Calculated properties

With r2SCAN0, we obtain for monoclinic Ba2BiTaO6 in C2/m, #12 a static dielectric constant ε0 of 138.8.
Calculations on cubic BiMg2O4 in Fd-3m, #227 with r²SCAN yield a Bader volume averaged over Bi sites of 18.4 Å^3, a Bader volume averaged over Mg sites of 4.6 Å^3 and a Bader volume averaged over O sites of 14.7 Å^3.
With r2SCAN+rVV10, we obtain for rhombohedral Y8PtSb3Te4 in R-3m, #166 a magnetization M of 0.11 μ_B/atom.
With r²SCAN, we obtain for Cu3AsSe2S2 in C2 a L* value of 63, an a* coordinate in CIELAB color space of 1, a color parameter b* of -5 and a CIE 1976 a,b chroma of 5.
Calculations on tetragonal MnFeNi6 in I4/mmm, #139 with r²SCAN yield a ΔEf of -0.18 eV atom⁻¹.
With r²SCAN, we obtain for tetragonal FePd2Pt5 in I4/mmm, #139 a mean atomic volume of 14.9 Å³/atom.
With HSE, we obtain for SrPdP6 in C2/m a computed direct band gap of 0.800 eV.
With r²SCAN, we obtain for monoclinic Ce2Pd4In5 in P21/m, #11 a Ce-5d N(EF) per eV per Ce atom of 0.76, a Ce-4f N(EF) per eV per Ce atom of 0.36, a Pd-4d N(EF) per eV per Pd atom of 0.17, an In-5s N(EF) per eV per In atom of 0.061 and an In-5p N(EF) per eV per In atom of 0.35.